Simulation summary

compound & space group & method & elastic stiffness constant C$_{44}$ [GPa] & elastic stiffness constant C$_{55}$ [GPa] & elastic stiffness constant C$_{66}$ [GPa] & elastic stiffness constant C$_{15}$ [GPa] & elastic stiffness constant C$_{25}$ [GPa] & elastic stiffness constant C$_{35}$ [GPa] \\
\hline
C$_{10}$H$_{8}$O$_{6}$Pb & C2/c, no. 15 & r2SCAN+rVV10 & 11.4 & 17.3 & 10.5 & 16.5 & 1.5 & 2.3 \\